DFT results

TlNbOCl4 (C2, No. 5), (100) face by band alignment in G0W0 (on r²SCAN's bands) → IP (G0W0, most stable surface) 8.71 eV, surface EA (G0W0) 5.15 eV